{"formula": "La3CuSiS7", "sg": "P63, no. 173", "case": "hydrogen interstitial defect (H(i)), in the growth limit that most favours this defect", "xc": "r2SCAN with HSE06 band edges", "E_f(q = +1, EF = E_VBM) [eV]": 0.38, "E_f(q = 0, EF = E_VBM) [eV]": 2.58, "E_f(q = -1, EF = E_VBM) [eV]": 3.37}
{"formula": "orthorhombic Sr2Si", "sg": "Pnma, no. 62", "case": "lithium interstitial defect (Li(i)), in the growth limit that most favours this defect", "xc": "r2SCAN with HSE06 band edges", "E_f(q = +1, EF = E_VBM) [eV]": 0.12, "E_f(q = 0, EF = E_VBM) [eV]": 0.93}
{"formula": "MgP4", "sg": "P21/c", "case": "Se on P's site, site 4e at 0.25 0.21 0.75, in the growth that favours it most", "xc": "r2SCAN with HSE06 band edges", "E_f(q = +1, EF = E_VBM) [eV]": 0.54, "E_f(q = 0, EF = E_VBM) [eV]": 1.60, "E_f(q = -1, EF = E_VBM) [eV]": 2.88}
{"formula": "SrCuSeF", "sg": "P4/nmm, no. 129", "case": "strontium antisite on the copper site (Sr(Cu)), in the growth limit that most favours this defect", "xc": "r2SCAN with HSE06 band edges", "E_f(q = +1, EF = E_VBM) [eV]": 2.75}